[r2SCAN] CdBe₃Se₄ (Pmn2₁, #31), (110)-oriented surface: surface IP = 6.30 eV
[r2SCAN] Hf₄WN₄ (I4/m, #87), (100)-oriented surface: E_vac − E_F = 2.73 eV
[MACE-MPA-0 (machine-learned potential)] Hf2AlO (P63/mmc): elastic constant C44 = 100.3 GPa, Voigt-Reuss-Hill Poisson ratio ν_VRH = 0.322, v_L (polycrystal) = 4.634 km/s, transverse acoustic velocity v_T in polycrystalline form = 2.376 km/s, Debye temperature from elastic wave velocities = 316.8 K
[r2SCAN] Sc₆NiSb₂ (P-62m, #189): electric field gradient V_zz at Ni = 5.18 ×10²¹ V/m², Ni quadrupolar asymmetry parameter η_Q = 0.00, Ni quadrupolar coupling constant C_Q (absolute value) = 20.3 MHz, highest Ni NQR frequency = 10.1 MHz, electric field gradient V_zz at Sb = -1.78 ×10²¹ V/m², Sb quadrupolar asymmetry parameter η_Q = 0.00
[HSE06] RbBaSrO6I (R3): theoretical E_g^dir = 4.024 eV
[r2SCAN] WNi₉Si₂ (P4/mmm, #123): Im ε_inter at ħω = 3 eV = 17, Im ε_inter at ħω = 5 eV = 8.4
[r2SCAN] hexagonal close-packed Re: unscreened Drude plasma energy = 7.67 eV, lowest unscreened intraband plasma energy over electric-field directions = 7.01 eV, fraction of incident sunlight absorbed by an opaque specimen = 35 %, daylight transmittance of a 10 nm film = 18 %, width of the hyperbolic frequency range = 0.00 eV, mean imaginary part of the interband dielectric function from 800 to 2500 nm = 34
[r²SCAN with spin–orbit coupling] TbAgPb (P6₃mc, #186) (remark: The undoped crystal's own electrons and holes change the coefficient by 10 μV/K or more up to 10²⁰ per cm³ at 300 K, up to 10²⁰ at 600 K and up to 10²¹ at 900 K, and the second set's often at heavier doping and lower temperature too. Those values, of which some even have their sign reversed, hang on the overlap, and on giving electrons and holes the same relaxation time. r2SCAN can close a real gap. In the DFT code and without spin-orbit coupling, HSE06 gives these bands no gap): intrinsic σ/τ at 300 K = 60 ×10¹⁸ per Ω m s, intrinsic σ/τ at 600 K = 60 ×10¹⁸ per Ω m s, intrinsic σ/τ at 900 K = 61 ×10¹⁸ per Ω m s